{"formula": "MgCaGe2P4", "sg": "I-4", "xc": "PBEsol", "remark": "doubtful", "mean electronic relative permittivity": 11.15, "long-wavelength refractive index (mean over directions)": 3.339}
{"formula": "rhombohedral Sn₂Ru₃Ta₂", "sg": "R3m, No. 160", "xc": "HSE06 + spin-orbit coupling", "undoped Seebeck coefficient with scattering by density of states (600 K) [μV/K]": -371, "undoped Seebeck coefficient with scattering by density of states (900 K) [μV/K]": -254}
{"formula": "Ca4Ta6O19", "sg": "I23", "xc": "HSE06", "computed least direct gap [eV]": 4.35, "density [g/cm³]": 6.46, "energy above competing phases [meV/atom]": 103}
{"formula": "rhombohedral CrKSeTe", "sg": "R3m, No. 160", "xc": "HISS", "computed band gap [eV]": 1.3}
{"formula": "orthorhombic Pd₂Se₃", "sg": "Cmcm, No. 63", "xc": "r2SCAN+rVV10", "gap slope with pressure [meV/GPa]": -26.3, "computed gap slope with log volume [eV]": 0.75, "computed least direct gap slope with log volume [eV]": 2.60, "hydrostatic bulk modulus [GPa]": 28.6}
{"formula": "SrAl2", "sg": "P4/nmm", "xc": "r2SCAN", "mean Bader basin volume (Sr) [Å³]": 22.5, "mean Bader basin volume (Al) [Å³]": 28.1}
{"formula": "orthorhombic ordered CsCl₀.₂I₀.₈", "sg": "Immm, No. 71", "xc": "PET-MAD-S 1.6 (machine-learned potential)", "remark": "without LO-TO splitting", "highest zone-center phonon [cm-1]": 105}
{"formula": "wolframite-type gallium tantalate", "case": "H in an interstitial position", "xc": "DD-RSH-CAM", "remark": "further charges may be stable", "emission width at 300 K (hole capture at charge 0) [eV]": 0.76}
{"formula": "(100)-oriented orthorhombic Cd₂HgSeS₂ surface", "sg": "Cmc2₁, No. 36", "xc": "r2SCAN+rVV10", "surface energy [J/m2]": 0.4}
{"formula": "monoclinic GaBa₂SbO", "sg": "P2₁/m, No. 11", "xc": "r2SCAN+rVV10 and r2SCAN", "electron Frohlich coupling": 0.610, "electron polaron binding [meV]": 14, "electron polaron mass [m_e]": 0.24, "hole Frohlich coupling": 0.945, "hole polaron binding [meV]": 21, "hole polaron mass [m_e]": 0.58}
{"formula": "rhombohedral ordered Ge₁.₅Si₁.₅N₄", "sg": "R3, No. 146", "case": "+3% uniaxial strain along [0001]", "xc": "LDA", "electron effective mass [m_e]": 0.38}
{"formula": "tetragonal MoTi₂Si₂", "sg": "P4/mbm, No. 127", "xc": "r2SCAN", "resistivity times mean free path along worst axis [×10⁻¹⁶ Ω m²]": 27.2}
{"formula": "triclinic C₁₉H₁₃BrO₃S", "sg": "P1̄, No. 2", "xc": "r2SCAN+rVV10", "formation energy [eV/atom]": -0.1}
{"formula": "tetragonal Rh₃Fe₂", "sg": "I4/mmm, No. 139", "xc": "r2SCAN", "absorption of a small sphere in water (400 to 700 nm) [μm²/μm³]": 11, "absorption of a small sphere in water (700 to 1350 nm) [μm²/μm³]": 3.3}
{"formula": "Ba2ZnH6", "sg": "P-3m1", "xc": "r2SCAN+D4", "lowest optical phonon at the zone centre (negative if imaginary) [cm⁻¹]": 99.52, "mean electronic relative permittivity": 5.304, "long-wavelength refractive index (mean over directions)": 2.303, "birefringence (extraordinary less ordinary index)": -0.076}
{"formula": "tetragonal Hg₂CuBS₄", "sg": "I4̄, No. 82", "case": "vacant Cu site", "xc": "DD-RSH-CAM", "transition level above valence band (0/-1) [eV]": 0.61, "transition level below conduction band (0/-1) [eV]": 0.89}
{"formula": "Ba2Ag5In5", "sg": "Amm2", "xc": "r2SCAN", "absorption of a small sphere in water (400 to 700 nm) [μm²/μm³]": 16, "absorption of a small sphere in water (700 to 1350 nm) [μm²/μm³]": 4.9}
{"formula": "orthorhombic potassium cyanide", "sg": "Pmmn, No. 59", "xc": "revTPSS", "bulk modulus [GPa]": 14, "measured": "KCN (NaCl type, Fm-3m): bulk modulus 14.3 GPa"}
{"formula": "Pt5Ge2", "sg": "P4/mmm", "xc": "r2SCAN", "absorption of a small sphere in water (400 to 700 nm) [μm²/μm³]": 9.4, "absorption of a small sphere in water (700 to 1350 nm) [μm²/μm³]": 1.7}
{"formula": "monoclinic SnTeSe₄", "sg": "P2/m, No. 10", "case": "at 600 K", "xc": "r2SCAN+rVV10", "frequency below which heat is carried in 100 nm grains (50%) [cm-1]": 42, "frequency below which heat is carried in 100 nm grains (90%) [cm-1]": 115}
{"formula": "cubic GaPdIrMg", "sg": "F4̄3m, No. 216", "xc": "r2SCAN", "unscreened plasma energy of free electrons [eV]": 5.93, "lowest plasmon [eV]": 18.30, "plasmonic quality −ε1/ε2 at 633 nm": 0.46, "sunlight absorbed by an opaque piece [%]": 37, "daylight through a 10 nm film [%]": 33, "mean interband ε2 from 800 to 2500 nm": 30}
{"formula": "triclinic InAgGeTeS₃", "sg": "P1, No. 1", "xc": "PBEsol", "computed band gap [eV]": 1.2}
{"formula": "tetragonal NiCo₅Ti₄", "sg": "P4/mmm, No. 123", "xc": "r2SCAN + spin-orbit coupling", "spin magnetisation [T]": 0.31}
{"formula": "rhombohedral RhBa", "sg": "R3̄m, No. 166", "xc": "r2SCAN+rVV10", "unscreened plasma energy of free electrons [eV]": 2.49, "least unscreened plasma energy over polarisations [eV]": 1.46, "lowest plasmon [eV]": 6.94, "sunlight absorbed by an opaque piece [%]": 53, "daylight through a 10 nm film [%]": 35, "width of hyperbolic range [eV]": 0.00}
{"formula": "Co3Rh3Pt2", "sg": "Pmmm", "xc": "r2SCAN", "magnetisation [T]": 1.00, "spin polarisation at Fermi level [%]": -24}
{"formula": "monoclinic CoMgY₂O₆", "sg": "P2₁/c, No. 14", "xc": "r2SCAN+U and HSE06", "strongest infrared line [cm-1]": 496, "strongest infrared line's intensity [km/mol]": 929, "total infrared intensity [km/mol]": 7956, "highest polar longitudinal frequency [cm-1]": 716}
{"formula": "tetragonal GaVFe₂", "sg": "P4/mmm, No. 123", "xc": "r2SCAN", "volume [Å³/atom]": 12}
{"formula": "Y2Ti2O5S2", "sg": "I4/mmm", "xc": "r2SCAN", "strongest infrared line [cm-1]": 236, "strongest infrared line's intensity [km/mol]": 7402, "total infrared intensity [km/mol]": 20347, "highest polar longitudinal frequency [cm-1]": 1027}
{"formula": "monoclinic MoErB₃", "sg": "P2₁/m, No. 11", "xc": "r2SCAN", "interband ε2 (0.5 eV)": 49, "interband ε2 (0.75 eV)": 40, "interband ε2 (1 eV)": 32, "interband ε2 (1.25 eV)": 27, "interband ε2 (1.5 eV)": 22, "interband ε2 (2 eV)": 17}
{"formula": "orthorhombic InK₃As₂", "sg": "Ibam, No. 72", "xc": "r2SCAN+rVV10 shifted to the HSE06 gap", "refractive index at long wavelengths": 2.61, "electronic permittivity": 6.83, "refractive index at 589 nm": 3.13, "birefringence at long wavelengths": 0.125, "birefringence at 589 nm": 0.161, "onset of direct absorption at 1 per μm [eV]": 1.44}
{"formula": "cubic Zn₃MgS₄", "sg": "P4̄3m, No. 215", "xc": "r2SCAN", "electronic permittivity": 4.97, "ionic permittivity": 3.01, "refractive index": 2.23, "birefringence": 0.000, "reflectance below the gap": 0.145, "electronic polarisability [Å³ per formula unit]": 22.1}
{"formula": "Sr2CoCuSn4", "sg": "Amm2", "xc": "r2SCAN", "volume [Å³/atom]": 25}